compound, space group, theory, offset of the lowest direct gap above the band gap calculated with DD-RSH-CAM [eV]
Cu2InAlSeS3, P1, DD-RSH-CAM with spin-orbit coupling, 0.00
Cs3GeSe3, "C2/c, No. 15", DD-RSH-CAM with spin-orbit coupling, 0.02
LuGaO3, P63cm, DD-RSH-CAM with spin-orbit coupling, 0.05
KSb2Se4, "P-1, No. 2", DD-RSH-CAM with spin-orbit coupling, 0.39